Simulation summary

Compound  Space group  Method  Result
monoclinic TiCo4Ni3Si4  Pm, #6  PET-OMat-S (machine-learned potential)  volume of the unit cell (12 atoms) 135.9 Å³
27R-silicon carbide  R3m, #160  HSE06  volume of the unit cell (hexagonal axes) 555.1 Å³; number of formula units Z 27